Simulation summary

Within r2SCAN+rVV10, F-43m CdSe(110) on P-4m2 CdZnTe2(100) [zincblende (110)], fit 2 is found to have an ideal work of separation of 0.86 J/m2, a min. cross-interface atomic distance of 2.46 Å and an interface dipole Δ of -0.08 eV. the TaB(111)/Pr2O2S(0001) interface, lattice match 2 was studied in r2SCAN+rVV10 (remark: this method failed a lab check: work of separation), where its work of separation W_sep equals 2.09 J/m2.